{"compound": "ordered Cd0.5Zn0.5GeP2", "space_group": "I-4", "method": "r²SCAN", "elastic constant (C11) [GPa]": 122, "elastic constant (C12) [GPa]": 55.6, "elastic constant (C13) [GPa]": 59.0, "elastic constant (C33) [GPa]": 117, "elastic constant (C44) [GPa]": 60.4, "elastic constant (C66) [GPa]": 58.6}
{"compound": "babingtonite (Ca2Fe2HO15Si5)", "method": "r²SCAN+U", "elastic constant (C45) [GPa]": 0.9, "elastic constant (C46) [GPa]": -7.0, "elastic constant (C56) [GPa]": 3.4}
{"compound": "Fe2NiO8P2", "space_group": "P2_1/c", "method": "r²SCAN+U", "elastic constant (C11) [GPa]": 186, "elastic constant (C12) [GPa]": 60.9, "elastic constant (C13) [GPa]": 76.2, "elastic constant (C22) [GPa]": 198, "elastic constant (C23) [GPa]": 72.0, "elastic constant (C33) [GPa]": 143}
{"compound": "SrMg2Ag", "space_group": "Cmcm", "method": "r²SCAN", "elastic constant (C44) [GPa]": 13.5, "elastic constant (C55) [GPa]": 30.9, "elastic constant (C66) [GPa]": 22.9}